{"formula": "Lu2Mo2C3", "sg": "C2/m", "xc": "DFT (PBEsol)", "volume of the unit cell [Å³]": 192.0, "number of atoms in the cell": 14}
{"formula": "CaMgLa2", "sg": "#25", "xc": "PET-OMat-S (machine-learned potential)", "cell volume (4 atoms) [Å³]": 136.5}
{"formula": "Cd3AlB8", "sg": "#191", "xc": "DFT (LDA)", "unit cell volume [Å³]": 119.8, "number of atoms in the cell": 12}
{"formula": "Cr3Ni9Al4", "sg": "#123", "xc": "DFT (PBE)", "unit cell volume [Å³]": 190.4, "number of atoms in the cell": 16}
{"formula": "NaGeH3", "sg": "#160", "xc": "DFT (r2SCAN)", "volume of the unit cell (hexagonal axes) [Å³]": 273.6, "number of atoms in the cell": 15}
{"formula": "Ba4ZnMo3O12", "sg": "#229", "xc": "DFT (r2SCAN)", "unit cell volume (40 atoms) [Å³]": 534.0}
{"formula": "LiBiSb2", "sg": "#129", "xc": "r²SCAN+rVV10", "unit-cell volume [Å³]": 211.0, "number of formula units Z": 2}
{"formula": "monazite-type LaVO4", "xc": "optB88-vdW", "unit cell volume [Å³]": 336.0, "number of formula units Z": 4}
{"formula": "ScHf2Ir3", "sg": "#123", "xc": "DFT (LDA)", "cell volume [Å³]": 97.83, "number of atoms in the cell": 6, "volume per atom [Å³]": 16.30}
{"formula": "CaGa2", "sg": "#227", "xc": "DFT (PBEsol)", "cell volume [Å³]": 479.0, "number of formula units Z": 8}
{"formula": "K3Ta2AsS11", "sg": "#9", "xc": "BLYP", "remark": "it relaxed far from the starting structure", "unit-cell volume (68 atoms) [Å³]": 2005}
{"formula": "PdNi2Sn", "sg": "P4/mmm", "xc": "DFT (PBEsol)", "unit cell volume [Å³]": 54.32, "number of atoms in the cell": 4}
{"formula": "NaPb4S5", "sg": "#87", "xc": "r²SCAN+rVV10", "unit cell volume (Z = 2) [Å³]": 495.8}
{"formula": "CdHg2Zn3Se6", "sg": "Pmm2", "xc": "MACE-MPA-0 (machine-learned potential)", "unit cell volume (Z = 1) [Å³]": 324.4}
{"formula": "Ni3InSn2", "sg": "P6/mmm", "xc": "SevenNet-l3i5 (machine-learned potential)", "volume of the unit cell (6 atoms) [Å³]": 105.4}
{"formula": "Ca2VNbO6", "sg": "#11", "xc": "PBE+U", "unit-cell volume (20 atoms) [Å³]": 243.0}
{"formula": "CaAl2ZrO6", "sg": "#121", "xc": "DFT (PBE)", "conventional cell volume (20 atoms) [Å³]": 201.0, "volume per atom [Å³]": 10.05}
{"formula": "Ca2NbN3", "sg": "#15", "xc": "DFT (r2SCAN)", "cell volume V (48 atoms) [Å³]": 755.6}
{"formula": "Ta8Pt2C7", "sg": "#123", "xc": "DFT (r2SCAN)", "volume of the conventional unit cell [Å³]": 206.7, "number of atoms in the cell": 17}
{"formula": "NaV2O5", "sg": "#59", "xc": "r²SCAN+D3", "cell volume [Å³]": 188.3, "number of atoms in the cell": 16, "volume per atom [Å³]": 11.77}
{"formula": "C10H10Cl2N2O8", "sg": "P21/c", "xc": "r²SCAN+rVV10", "unit-cell volume [Å³]": 636.2, "number of atoms in the cell": 64}
{"formula": "RbLuS2", "sg": "#194", "xc": "hybrid DFT (HSE06)", "volume of the unit cell (Z = 2) [Å³]": 212.0}
{"formula": "CdCN2", "sg": "#12", "xc": "PET-OMat-S (machine-learned potential)", "unit cell volume (Z = 2) [Å³]": 109.8}
{"formula": "In4AlAs5", "sg": "#8", "xc": "PET-OMat-S (machine-learned potential)", "unit cell volume (20 atoms) [Å³]": 565.4}
{"formula": "wurtzite SiGe", "sg": "#186", "xc": "hybrid DFT (HSE06)", "unit cell volume [Å³]": 85.46, "number of formula units Z": 2, "volume per atom [Å³]": 21.37}
{"formula": "CaMn2PAs", "sg": "P3m1", "xc": "r²SCAN+rVV10", "unit cell volume [Å³]": 101.6, "number of formula units Z": 1}
{"formula": "Ca2Si2As3P", "sg": "#5", "xc": "hybrid DFT (HSE06)", "unit cell volume [Å³]": 376.6, "number of atoms in the cell": 16}
{"formula": "BaAg2PtSi", "sg": "#107", "xc": "optB86b-vdW", "unit cell volume [Å³]": 217.3, "number of formula units Z": 2}
{"formula": "Na3As-type Li3P", "xc": "DFT (PBE)", "volume of the unit cell [Å³]": 117.0, "number of formula units Z": 2, "volume per atom [Å³]": 14.62}
{"formula": "Sn2SiGe3", "sg": "#8", "xc": "DFT (PBEsol)", "cell volume (12 atoms) [Å³]": 312.3}
{"formula": "Lu2S3", "sg": "#11", "xc": "PET-MAD-S 1.6 (machine-learned potential)", "unit cell volume (Z = 2) [Å³]": 242.2}
{"formula": "VPt3", "sg": "#69", "xc": "DFT (PBEsol)", "volume of the unit cell (16 atoms) [Å³]": 230.5, "volume per atom [Å³]": 14.41}